Simulation summary

| crystal | space group | theory | colour CIELAB (L*) | colour CIELAB (a*) | colour CIELAB (b*) | colour CIELAB (C*) |
|---|---|---|---|---|---|---|
| lanthanum zinc oxide (La3ZnO) | No. 74 | r2SCAN+rVV10 | 84 | -4 | 4 | 6 |
| Sc-Ni-Bi compound Sc2Ni2Bi | No. 127 | r2SCAN meta-GGA | 79 | 0.00 | 2 | 2 |